Simulation summary

Cu5Ag4 (I4/mmm) was studied in r²SCAN, where its work of adhesion to MgO(001) by r2SCAN equals 0.59 J/m².